First-principles data

| compound | space group | theory | result |
|---|---|---|---|
| ordered Mg0.5Zn4.5Cu | P6/mmm | r²SCAN | free-carrier plasma energy without interband screening 7.80 eV; lowest principal unscreened plasma frequency 7.71 eV; lowest plasmon frequency 12.19 eV; plasmonic quality factor −ε1/ε2 at 633 nm 0.69; solar absorptance at zero transmittance 22 %; visible transmittance T_vis at a film thickness of 10 nm 15 % |
| Ta2NbRu | P4/mmm | r²SCAN | free-carrier plasma energy without interband screening 5.81 eV; lowest principal unscreened plasma frequency 5.76 eV; lowest plasmon frequency 15.44 eV; solar absorptance at zero transmittance 35 %; visible transmittance T_vis at a film thickness of 10 nm 11 %; width of the hyperbolic frequency range 0.00 eV |
| Ca2Au4InGa3 | P-4m2 | r²SCAN | free-carrier plasma energy without interband screening 5.68 eV; lowest principal unscreened plasma frequency 4.61 eV; lowest plasmon frequency 10.99 eV; plasmonic quality factor −ε1/ε2 at 633 nm 0.53; solar absorptance at zero transmittance 29 %; visible transmittance T_vis at a film thickness of 10 nm 27 % |
| Ta2IrTe6 | C2/m | r2SCAN+rVV10 | free-carrier plasma energy without interband screening 2.88 eV; lowest principal unscreened plasma frequency 1.71 eV; lowest plasmon frequency 18.74 eV; solar absorptance at zero transmittance 56 %; visible transmittance T_vis at a film thickness of 10 nm 46 %; width of the hyperbolic frequency range 0.00 eV |
| La2NiRh3As4 | P-4m2 | r²SCAN | free-carrier plasma energy without interband screening 3.44 eV; lowest principal unscreened plasma frequency 2.24 eV; lowest plasmon frequency 16.28 eV; solar absorptance at zero transmittance 46 %; visible transmittance T_vis at a film thickness of 10 nm 36 %; width of the hyperbolic frequency range 0.00 eV |
| β-Mn-type Pd3Ag2S | - | r²SCAN | free-carrier plasma energy without interband screening 1.74 eV; solar absorptance at zero transmittance 52 %; visible transmittance T_vis at a film thickness of 10 nm 33 %; mean interband ε″ (800–2500 nm) 25 |
| Zr2CoAg | P4/mmm | r²SCAN | free-carrier plasma energy without interband screening 3.94 eV; lowest principal unscreened plasma frequency 2.33 eV; lowest plasmon frequency 13.08 eV; plasmonic quality factor −ε1/ε2 at 633 nm 0.12; solar absorptance at zero transmittance 40 %; visible transmittance T_vis at a film thickness of 10 nm 31 % |
| La5Bi4S | Immm | r2SCAN+rVV10 | free-carrier plasma energy without interband screening 2.44 eV; lowest principal unscreened plasma frequency 1.98 eV; lowest plasmon frequency 0.75 eV; width Δ(ħω) of the transparency band above the plasmon 0.00 eV; solar absorptance at zero transmittance 64 %; visible transmittance T_vis at a film thickness of 10 nm 39 % |
| FeNiPd4 | Cmmm | r²SCAN | free-carrier plasma energy without interband screening 5.81 eV; lowest principal unscreened plasma frequency 5.34 eV; plasmonic quality factor −ε1/ε2 at 633 nm 0.56; solar absorptance at zero transmittance 29 %; visible transmittance T_vis at a film thickness of 10 nm 18 %; mean interband ε″ (800–2500 nm) 44 |
| LaTiIr | P4/nmm | r²SCAN | free-carrier plasma energy without interband screening 4.33 eV; lowest principal unscreened plasma frequency 4.10 eV; lowest plasmon frequency 11.97 eV; solar absorptance at zero transmittance 46 %; visible transmittance T_vis at a film thickness of 10 nm 28 %; width of the hyperbolic frequency range 0.00 eV |
| Ta4GaC2P | P-6m2 | r²SCAN | free-carrier plasma energy without interband screening 4.72 eV; lowest principal unscreened plasma frequency 2.79 eV; lowest plasmon frequency 21.79 eV; solar absorptance at zero transmittance 44 %; visible transmittance T_vis at a film thickness of 10 nm 26 %; width of the hyperbolic frequency range 0.00 eV |
| PrNi2In | Pmma | r²SCAN | free-carrier plasma energy without interband screening 3.67 eV; lowest principal unscreened plasma frequency 3.18 eV; lowest plasmon frequency 12.39 eV; plasmonic quality factor −ε1/ε2 at 633 nm 0.11; solar absorptance at zero transmittance 39 %; visible transmittance T_vis at a film thickness of 10 nm 24 % |
| Sr3RhGe3 | Cmcm | r²SCAN | free-carrier plasma energy without interband screening 2.43 eV; lowest principal unscreened plasma frequency 1.02 eV; lowest plasmon frequency 13.03 eV; solar absorptance at zero transmittance 53 %; visible transmittance T_vis at a film thickness of 10 nm 32 %; width of the hyperbolic frequency range 0.26 eV |
| Y4MgRu2Cu | R-3m | r²SCAN | free-carrier plasma energy without interband screening 4.26 eV; lowest principal unscreened plasma frequency 4.18 eV; lowest plasmon frequency 11.98 eV; solar absorptance at zero transmittance 45 %; visible transmittance T_vis at a film thickness of 10 nm 29 %; width of the hyperbolic frequency range 0.00 eV |
| C40 VGe2 | - | r²SCAN | free-carrier plasma energy without interband screening 2.78 eV; lowest principal unscreened plasma frequency 2.65 eV; lowest plasmon frequency 19.40 eV; solar absorptance at zero transmittance 46 %; visible transmittance T_vis at a film thickness of 10 nm 19 %; width of the hyperbolic frequency range 0.00 eV |
| Pd3Tl2Se2 | R-3m | r²SCAN | free-carrier plasma energy without interband screening 3.02 eV; lowest principal unscreened plasma frequency 2.87 eV; solar absorptance at zero transmittance 51 %; visible transmittance T_vis at a film thickness of 10 nm 42 %; mean interband ε″ (800–2500 nm) 24 |
| SrPtZnGa2 | I-4m2 | r²SCAN | free-carrier plasma energy without interband screening 5.86 eV; lowest principal unscreened plasma frequency 5.54 eV; lowest plasmon frequency 12.77 eV; plasmonic quality factor −ε1/ε2 at 633 nm 0.84; solar absorptance at zero transmittance 34 %; visible transmittance T_vis at a film thickness of 10 nm 43 % |
| AgCu5S4 | Pmmn | r²SCAN | free-carrier plasma energy without interband screening 2.84 eV; lowest principal unscreened plasma frequency 1.30 eV; lowest plasmon frequency 1.89 eV; width Δ(ħω) of the transparency band above the plasmon 0.00 eV; solar absorptance at zero transmittance 65 %; visible transmittance T_vis at a film thickness of 10 nm 81 % |
| Pd2Pt9Zn | P4/mmm | r²SCAN | free-carrier plasma energy without interband screening 5.34 eV; lowest principal unscreened plasma frequency 4.27 eV; plasmonic quality factor −ε1/ε2 at 633 nm 0.97; solar absorptance at zero transmittance 22 %; visible transmittance T_vis at a film thickness of 10 nm 18 %; width of the hyperbolic frequency range 0.00 eV |
| Sc3Ni2Ge4 | C2/m | r²SCAN | free-carrier plasma energy without interband screening 2.87 eV; lowest principal unscreened plasma frequency 1.95 eV; lowest plasmon frequency 16.64 eV; solar absorptance at zero transmittance 48 %; visible transmittance T_vis at a film thickness of 10 nm 26 %; width of the hyperbolic frequency range 0.00 eV |
| CaTa4Se8 | R-3m | r²SCAN | free-carrier plasma energy without interband screening 3.34 eV; lowest principal unscreened plasma frequency 1.02 eV; lowest plasmon frequency 19.28 eV; plasmonic quality factor −ε1/ε2 at 633 nm 0.07; solar absorptance at zero transmittance 55 % |
| CaAg7Zn5 | Imm2 | r²SCAN | free-carrier plasma energy without interband screening 6.14 eV; lowest principal unscreened plasma frequency 5.94 eV; lowest plasmon frequency 7.80 eV; plasmonic quality factor −ε1/ε2 at 633 nm 1.7; solar absorptance at zero transmittance 19 %; visible transmittance T_vis at a film thickness of 10 nm 30 % |
| BaSr3Pd | Cmmm | r2SCAN+rVV10 | free-carrier plasma energy without interband screening 1.74 eV; lowest principal unscreened plasma frequency 1.56 eV; lowest plasmon frequency 5.26 eV; plasmonic quality factor −ε1/ε2 at 633 nm 0.88; solar absorptance at zero transmittance 40 %; visible transmittance T_vis at a film thickness of 10 nm 54 % |
| Mg5Zn | Cm | r²SCAN | free-carrier plasma energy without interband screening 6.88 eV; lowest principal unscreened plasma frequency 6.67 eV; lowest plasmon frequency 11.20 eV; plasmonic quality factor −ε1/ε2 at 633 nm 2.8; solar absorptance at zero transmittance 11 %; visible transmittance T_vis at a film thickness of 10 nm 20 % |